{"compound": "AuScNI", "space_group": "R3m, No. 160", "method": "LDA", "cell volume V (hexagonal axes, Z = 3) [Å³]": 216.1, "volume per atom [Å³]": 18.01}
{"compound": "La2FeAlSe6", "space_group": "Fm-3m, No. 225", "method": "PBEsol", "cell volume V (Z = 4) [Å³]": 890.3}
{"compound": "NaO2F2", "space_group": "C2/m", "method": "r²SCAN+rVV10", "cell volume V (Z = 2) [Å³]": 121.3}
{"compound": "K2Ni2Se5", "space_group": "C2/c, No. 15", "method": "r²SCAN+rVV10", "cell volume V [Å³]": 857.9, "number of formula units Z": 4}
{"compound": "Rb2GaBiH2", "space_group": "Imm2", "method": "r²SCAN+rVV10", "cell volume V [Å³]": 310.9, "number of formula units Z": 2}
{"compound": "YAl4N5", "space_group": "I4/mmm, No. 139", "method": "r2SCAN", "cell volume V [Å³]": 198.6, "number of atoms in the cell": 20}
{"compound": "livingstonite (HgSb4S8)", "method": "r²SCAN+rVV10", "cell volume V (Z = 8) [Å³]": 2505, "volume per atom [Å³]": 24.09}
{"compound": "TaVNb4N6", "space_group": "P-62m, No. 189", "method": "r2SCAN", "cell volume V [Å³]": 126.0, "number of formula units Z": 1, "volume per atom [Å³]": 10.50}
{"compound": "Al2SiCN2", "space_group": "P3m1", "method": "r2SCAN", "cell volume V [Å³]": 124.8, "number of atoms in the cell": 12}
{"compound": "Ta2SiP", "space_group": "P4mm, No. 99", "method": "r²SCAN-L", "cell volume V [Å³]": 63.04, "number of atoms in the cell": 4, "volume per atom [Å³]": 15.76}
{"compound": "Nb6Mo5Ru", "space_group": "Immm, No. 71", "method": "r2SCAN", "cell volume V (Z = 2) [Å³]": 396.5}
{"compound": "Ni5MgAs", "space_group": "P4/mmm", "method": "r2SCAN", "cell volume V (Z = 1) [Å³]": 86.11, "volume per atom [Å³]": 12.30}